First-principles data

Sc₂ZrRu₃ (P3̄m1, #164) by r2SCAN => volume of the unit cell (Z = 1) 99.72 Å³, volume per atom 16.62 Å³